Simulation summary

* KLuCuS3 (Cmcm): r2SCAN ΔHf -1.46 eV atom⁻¹
* LaNiCuGa (R3m): rev-vdW-DF2 (remark: doubtful: it includes the strain energy of another functional's geometry) ΔHf -0.43 eV atom⁻¹
* NaAlSnO4 (I-4): LDA ΔHf -2.36 eV atom⁻¹
* Hf2FeRh (P4/mmm): r2SCAN ΔHf -0.53 eV atom⁻¹
* LiPaPd2As2 (P-3m1): r2SCAN ΔHf -0.88 eV atom⁻¹
* scheelite-type NdAsO4: r2SCAN ΔHf -2.57 eV atom⁻¹
* Ca2Rh3CuAs4 (P-4m2): r2SCAN ΔHf -0.74 eV atom⁻¹
* Ca2Au9Zn3 (C222): r2SCAN ΔHf -0.48 eV atom⁻¹